First-principles data

Task: estimate the r2SCAN result for Cu₂HgGeSe₂S₂ [C2].
Answer: elastic stiffness constant C46 -1.5 GPa

Q: What does HSE06 give for the H interstitial in lithium peroxide (Li₂O₂) [C2/m] (remark: further charges may be stable)?
A: The (+/0) defect level above the top of the valence band is 0.79 eV, the (+/0) defect level below the bottom of the conduction band is 4.11 eV, the (0/−) defect level above the top of the valence band is 1.49 eV and the (0/−) defect level below the bottom of the conduction band is 3.41 eV.

Task: estimate the r2SCAN with HSE06 band edges result for a Tb atom occupying a Sn lattice site in BeSnAsP [I2₁2₁2₁] (in the growth that favours it most).
Answer: defect formation enthalpy with the Fermi energy at midgap 2.09 eV

Task: estimate the r2SCAN with spin–orbit coupling result for hole-type charge carriers in KY₂CuS₄ [Cmcm] (remark: The undoped crystal's own electrons and holes change the coefficient by 10 μV/K or more up to 10¹⁸ per cm³ at 900 K, and the second set's often at heavier doping and lower temperature too. Those values hang on the gap, and on giving electrons and holes the same relaxation time. r2SCAN usually makes a gap too narrow).
Answer: maximum power factor divided by relaxation time at 300 K 6.9 ×10¹⁰ W/(m K² s), maximum power factor divided by relaxation time at 600 K 18 ×10¹⁰ W/(m K² s) and maximum power factor divided by relaxation time at 900 K 31 ×10¹⁰ W/(m K² s)